Calculated properties

r²SCAN predicts that YPd7 (Fm-3m) has an yttrium 4d density of states at the Fermi energy per eV per yttrium atom of 0.11 and a palladium 4d density of states at the Fermi energy per eV per palladium atom of 0.94. r²SCAN predicts that Rh2SnP (Pmmn) has a rhodium 4d density of states at the Fermi energy per eV per rhodium atom of 0.47, a tin 5s density of states at the Fermi energy per eV per tin atom of 0.077, a tin 5p density of states at the Fermi energy per eV per tin atom of 0.25 and a phosphorus 3p density of states at the Fermi energy per eV per phosphorus atom of 0.35. r²SCAN+rVV10 predicts that BiSb5 (Cc) has a bismuth 6s density of states at the Fermi energy per eV per bismuth atom of 0.005, a bismuth 6p density of states at the Fermi energy per eV per bismuth atom of 0.027, an antimony 5s density of states at the Fermi energy per eV per antimony atom of 0.005 and an antimony 5p density of states at the Fermi energy per eV per antimony atom of 0.022. r²SCAN gives Al5Ru6Fe (Immm) an iron 3d density of states at the Fermi energy per eV per iron atom of 0.33, a ruthenium 4d density of states at the Fermi energy per eV per ruthenium atom of 0.97 and an aluminum 3p density of states at the Fermi energy per eV per aluminum atom of 0.12. r²SCAN gives Sn3InPd (C2/m) a palladium 4d density of states at the Fermi energy per eV per palladium atom of 0.13, an indium 5s density of states at the Fermi energy per eV per indium atom of 0.076, an indium 5p density of states at the Fermi energy per eV per indium atom of 0.17, a tin 5s density of states at the Fermi energy per eV per tin atom of 0.078 and a tin 5p density of states at the Fermi energy per eV per tin atom of 0.27. r²SCAN predicts that AlGa5Zn6 (C2/m) has a zinc 3d density of states at the Fermi energy per eV per zinc atom of 0.011, a gallium 4s density of states at the Fermi energy per eV per gallium atom of 0.091, a gallium 4p density of states at the Fermi energy per eV per gallium atom of 0.28 and an aluminum 3p density of states at the Fermi energy per eV per aluminum atom of 0.26. r²SCAN gives Pd12MnCr3 (P4/mmm) a chromium 3d density of states at the Fermi energy per eV per chromium atom of 1.69, a manganese 3d density of states at the Fermi energy per eV per manganese atom of 0.18 and a palladium 4d density of states at the Fermi energy per eV per palladium atom of 1.11. r²SCAN gives Ga3Y5 (P4/ncc) an yttrium 4d density of states at the Fermi energy per eV per yttrium atom of 0.86, a gallium 4s density of states at the Fermi energy per eV per gallium atom of 0.019 and a gallium 4p density of states at the Fermi energy per eV per gallium atom of 0.24. r²SCAN+rVV10 gives Y3La4CaTe8 (R-3m) a calcium 3d density of states at the Fermi energy per eV per calcium atom of 0.28, a lanthanum 5d density of states at the Fermi energy per eV per lanthanum atom of 1.04, a lanthanum 4f density of states at the Fermi energy per eV per lanthanum atom of 0.23, an yttrium 4d density of states at the Fermi energy per eV per yttrium atom of 0.84, a tellurium 5s density of states at the Fermi energy per eV per tellurium atom of 0.005 and a tellurium 5p density of states at the Fermi energy per eV per tellurium atom of 0.075. r²SCAN predicts that RuW5V6 (Immm) has a vanadium 3d density of states at the Fermi energy per eV per vanadium atom of 0.45, a tungsten 5d density of states at the Fermi energy per eV per tungsten atom of 0.35 and a ruthenium 4d density of states at the Fermi energy per eV per ruthenium atom of 0.28. r²SCAN predicts that CuAg2GeSe4 (I-4) has a silver 4d density of states at the Fermi energy per eV per silver atom of 0.43, a copper 3d density of states at the Fermi energy per eV per copper atom of 1.09, a germanium 4s density of states at the Fermi energy per eV per germanium atom of 0.012, a germanium 4p density of states at the Fermi energy per eV per germanium atom of 0.048 and a selenium 4p density of states at the Fermi energy per eV per selenium atom of 1.03. r²SCAN gives CaMg6Ga (Amm2) a calcium 3d density of states at the Fermi energy per eV per calcium atom of 0.62, a gallium 4s density of states at the Fermi energy per eV per gallium atom of 0.055 and a gallium 4p density of states at the Fermi energy per eV per gallium atom of 0.60. r²SCAN predicts that CuRh3La2 (R-3m) has a lanthanum 5d density of states at the Fermi energy per eV per lanthanum atom of 0.39, a lanthanum 4f density of states at the Fermi energy per eV per lanthanum atom of 0.043, a rhodium 4d density of states at the Fermi energy per eV per rhodium atom of 0.52 and a copper 3d density of states at the Fermi energy per eV per copper atom of 0.26. r²SCAN predicts that Al2Ga5La5 (C2/m) has a lanthanum 5d density of states at the Fermi energy per eV per lanthanum atom of 0.76, a lanthanum 4f density of states at the Fermi energy per eV per lanthanum atom of 0.082, a gallium 4s density of states at the Fermi energy per eV per gallium atom of 0.021, a gallium 4p density of states at the Fermi energy per eV per gallium atom of 0.37 and an aluminum 3p density of states at the Fermi energy per eV per aluminum atom of 0.23. r²SCAN predicts that NpCa2N3 (C2/m) has a calcium 3d density of states at the Fermi energy per eV per calcium atom of 0.023, a neptunium 6d density of states at the Fermi energy per eV per neptunium atom of 0.021, a neptunium 5f density of states at the Fermi energy per eV per neptunium atom of 0.53 and a nitrogen 2p density of states at the Fermi energy per eV per nitrogen atom of 0.023. r²SCAN gives MnNbLaGe2 (I-4m2) a lanthanum 5d density of states at the Fermi energy per eV per lanthanum atom of 0.39, a lanthanum 4f density of states at the Fermi energy per eV per lanthanum atom of 0.062, a niobium 4d density of states at the Fermi energy per eV per niobium atom of 1.07, a manganese 3d density of states at the Fermi energy per eV per manganese atom of 0.50, a germanium 4s density of states at the Fermi energy per eV per germanium atom of 0.010 and a germanium 4p density of states at the Fermi energy per eV per germanium atom of 0.17. r²SCAN gives Rh2ScSi2 (I4/mmm) a scandium 3d density of states at the Fermi energy per eV per scandium atom of 0.77, a rhodium 4d density of states at the Fermi energy per eV per rhodium atom of 0.33 and a silicon 3p density of states at the Fermi energy per eV per silicon atom of 0.21. r²SCAN gives MgNiAs (R-3m) a nickel 3d density of states at the Fermi energy per eV per nickel atom of 0.75, an arsenic 4s density of states at the Fermi energy per eV per arsenic atom of 0.030 and an arsenic 4p density of states at the Fermi energy per eV per arsenic atom of 0.41. r²SCAN gives Zr6Ge2B (P-62m) a zirconium 4d density of states at the Fermi energy per eV per zirconium atom of 0.86, a germanium 4s density of states at the Fermi energy per eV per germanium atom of 0.009, a germanium 4p density of states at the Fermi energy per eV per germanium atom of 0.14 and a boron 2p density of states at the Fermi energy per eV per boron atom of 0.21. r²SCAN predicts that YBaB12 (P4/mmm) has a barium 5d density of states at the Fermi energy per eV per barium atom of 0.11, an yttrium 4d density of states at the Fermi energy per eV per yttrium atom of 0.37 and a boron 2p density of states at the Fermi energy per eV per boron atom of 0.040. r²SCAN gives AlZnPt2 (P4/mmm) a platinum 5d density of states at the Fermi energy per eV per platinum atom of 0.16, a zinc 3d density of states at the Fermi energy per eV per zinc atom of 0.009 and an aluminum 3p density of states at the Fermi energy per eV per aluminum atom of 0.28. r²SCAN gives Zn22Hf (Fd-3m) a hafnium 5d density of states at the Fermi energy per eV per hafnium atom of 0.61 and a zinc 3d density of states at the Fermi energy per eV per zinc atom of 0.004. r²SCAN predicts that La6PtGa2 (P-62m) has a lanthanum 5d density of states at the Fermi energy per eV per lanthanum atom of 0.71, a lanthanum 4f density of states at the Fermi energy per eV per lanthanum atom of 0.086, a platinum 5d density of states at the Fermi energy per eV per platinum atom of 0.15, a gallium 4s density of states at the Fermi energy per eV per gallium atom of 0.011 and a gallium 4p density of states at the Fermi energy per eV per gallium atom of 0.24. r²SCAN+rVV10 predicts that Pa3NaK4Se8 (R-3m) has a protactinium 6d density of states at the Fermi energy per eV per protactinium atom of 0.50, a protactinium 5f density of states at the Fermi energy per eV per protactinium atom of 1.39 and a selenium 4p density of states at the Fermi energy per eV per selenium atom of 0.042.